Simulation summary

When Pt7InSb2 [I4/mmm] is calculated with r2SCAN, the conventional cell volume is 361.2 Å³, the number of atoms in the cell is 20 and the volume per atom is 18.06 Å³.

When hexagonal Bi$_{5}$ScNd$_{3}$ [P6$_{3}$/mcm] is calculated with r²SCAN+rVV10, the conventional cell volume is 526.0 Å³ and the number of atoms in the cell is 18.

When monoclinic CeRbS$_{2}$Cl [P2$_{1}$/m] is calculated with r²SCAN+rVV10, the conventional cell volume is 306.1 Å³, the number of formula units Z is 2 and the volume per atom is 30.61 Å³.

When C7H4BrNO [P21] is calculated with HSE06+D3, the conventional cell volume (28 atoms) is 335.7 Å³.

We ran r²SCAN+rVV10 on ZrRuP [Pnma] and found that its conventional cell volume (Z = 4) is 181.9 Å³.

We ran r2SCAN on tetragonal AuAgMgGeS$_{4}$ [I$\bar{4}$] and found that its conventional cell volume is 354.4 Å³, its number of formula units Z is 2 and its volume per atom is 22.15 Å³.

We ran r²SCAN+rVV10 on tetragonal BiIn$_{15}$Mg$_{4}$ [P4/mmm] and found that its conventional cell volume is 492.2 Å³ and its number of atoms in the cell is 20.

When orthorhombic Zn$_{3}$Lu$_{2}$Si [Fmmm] is calculated with r2SCAN, the conventional cell volume (Z = 8) is 873.0 Å³.

We ran rev-vdW-DF2 on cubic potassium tantalate and found that its conventional cell volume (Z = 1) is 63.45 Å³.

When zircon-type scandium arsenate is calculated with HSE06, the conventional cell volume (Z = 4) is 276.5 Å³.

We ran PBEsol on tetragonal SrB$_{2}$C$_{2}$ [P4/mbm] and found that its conventional cell volume (Z = 2) is 116.6 Å³.

When SnPbSi4C5Ge [Cm] is calculated with LDA, the conventional cell volume is 317.2 Å³ and the number of atoms in the cell is 24.